- ThCr2Si2-type SrCo₂Si₂: GGA-PBEsol conventional cell volume 159.3 Å³, number of formula units Z 2
- Na₃Ag₂AuS₃ [Cmcm]: r²SCAN conventional cell volume (Z = 4) 999.0 Å³
- Ca₂CdBiSb [Cmc2₁]: r²SCAN+rVV10 conventional cell volume 598.8 Å³, number of atoms in the cell 20
- HfSi₂N₄ [Cc]: GGA-PBE conventional cell volume (Z = 4) 305.5 Å³
- Al3GaPAs3 [Cm]: GFN1-xTB (tight binding) conventional cell volume 352.0 Å³, number of formula units Z 2
- V2NiGaN [P4/mmm]: GGA-PBEsol conventional cell volume (Z = 1) 56.63 Å³, volume per atom 11.33 Å³
- alpha-PbO: PBE+D3(BJ) conventional cell volume 81.28 Å³, number of atoms in the cell 4, volume per atom 20.32 Å³
- BaRh₃Pb₂ [P6/mmm]: HSE conventional cell volume 132.3 Å³, number of formula units Z 1